Simulation summary

Formula, Theory, Interfacial energy [J m-2]
Pd2B/beryllium telluride (001) Schottky junction, r²SCAN, 0.76